Calculated properties

r2SCAN meta-GGA gives Ba2TaO4 (I4/mmm) a unit cell volume (14 atoms) of 224.1 Å³.
r²SCAN+rVV10 gives Bi4MgTe7 (P-3m1) a unit cell volume of 403.0 Å³ and a number of formula units Z of 1.